When hexagonal Zr<sub>6</sub>VGa<sub>2</sub> [P-62m] is calculated with r2SCAN, the unscreened plasma energy of free electrons is 2.68 eV, the least unscreened plasma energy over polarisations is 2.53 eV, the lowest plasmon is 16.13 eV, the plasmonic quality −ε1/ε2 at 633 nm is 0.08, the sunlight absorbed by an opaque piece is 41 % and the daylight through a 10 nm film is 23 %.

We ran r2SCAN + SOC on conduction-band electrons in monoclinic InSb<sub>2</sub>Se [C2/m] (remark: The undoped crystal's own electrons and holes change the coefficient by 10 μV/K or more up to 10¹⁹ per cm³ at 300 K, up to 10²⁰ at 600 K and up to 10²⁰ at 900 K, and the second set's often at heavier doping and lower temperature too. Those values, of which some even have their sign reversed, hang on the overlap, and on giving electrons and holes the same relaxation time. r2SCAN can close a real gap. HSE06 gives these bands a gap of 0.17 eV) and found that its Seebeck coefficient at 900 K (doping 1e+18 per cm³) is 15 μV/K, its Seebeck coefficient at 900 K (doping 1e+20 per cm³) is -90 μV/K and its Seebeck coefficient at 900 K (doping 1e+21 per cm³) is -96 μV/K.

When the (11-20) rhombohedral RbIO<sub>3</sub> surface [R3m] (O-terminated, with RbIO beneath) is calculated with r2SCAN, the surface energy is 0.25 J/m².

We ran PBEsol on monoclinic Ca<sub>5</sub>As<sub>7</sub>P [Cm] (remark: doubtful) and found that its mean electronic relative permittivity is 12.62 and its long-wavelength refractive index (mean over directions) is 3.553.

We ran PBEsol on monoclinic Sr<sub>2</sub>Ca<sub>4</sub>SeTe<sub>5</sub> [C2/m] (+2% uniaxial deformation along [010]) and found that its computed smallest direct gap is 2.008 eV.

When RbGdCuS3 [Cmcm] is calculated with r2SCAN+rVV10, the states at the Fermi level per eV per atom of its element (Gd 5d) is 0.071, the states at the Fermi level per eV per atom of its element (Gd 4f) is 0.019, the states at the Fermi level per eV per atom of its element (Cu 3d) is 0.92 and the states at the Fermi level per eV per atom of its element (S 3p) is 0.61.

We ran r2SCAN+rVV10 on orthorhombic Cu<sub>2</sub>GeTe<sub>3</sub>(121) on MgCu2-type NdPt<sub>2</sub>(111) and found that its shortest distance across is 2.40 Å.

We ran r2SCAN+rVV10 on trigonal Mn<sub>2</sub>Ga<sub>2</sub>S<sub>5</sub> [P-3m1] and found that its electron density of states mass is 0.28 m_e, its effective density of conduction states at 300 K is 3.7e+18 per cm³, its distance to the next conduction band of its spin is 0.27 eV, its hole mass is 1.0 m_e, its hole density of states mass is 1.8 m_e and its effective density of valence states at 300 K is 6.3e+19 per cm³.

When rhombohedral ordered Sn<sub>0.25</sub>Ge<sub>0.75</sub>S [R3] is calculated with r2SCANh, the formation energy is -0.26 eV per atom.

When LaEu3Si4 [Pmm2] is calculated with r2SCAN, the net magnetic moment is 2.78 μB per atom.

When orthorhombic BaLa<sub>2</sub>S<sub>4</sub> [Pnma] is calculated with HSE06, the computed least direct gap is 2.73 eV and the computed band gap with spin-orbit coupling is 2.71 eV.

When monoclinic Ni<sub>8</sub>AlGe<sub>2</sub> [C2/m] is calculated with r2SCAN, the field gradient Vzz (Al) is -1.14 ×10²¹ V/m², the field gradient's asymmetry (Al) is 0.11, the quadrupole coupling size (Al) is 4.02 MHz, the highest NQR line (Al) is 1.20 MHz, the field gradient Vzz (Ge) is 6.57 ×10²¹ V/m² and the field gradient's asymmetry (Ge) is 0.72.

When cubic ZnIr<sub>2</sub>Se<sub>4</sub> [Fd-3m] is calculated with r2SCAN+rVV10, the volume is 20.4 Å³ per atom.

When the (001) surface of BaPr2MnS5 [I4/mcm] (ending in half a plane of S over BaMn and, on the other side, ending in half a plane of S over Pr2S) is calculated with r2SCAN, the mean surface energy is 0.79 J/m² and the mean tensile surface stress averaged over directions is -0.1 N/m.

When triclinic Al<sub>4</sub>S<sub>4</sub>BrClI<sub>2</sub> [P1] is calculated with rVV10, the formation energy is -1.24 eV per atom.

When tetragonal BaSrCa<sub>2</sub>Cu [P4/mmm] is calculated with r2SCAN, the formation energy is 0.01 eV per atom.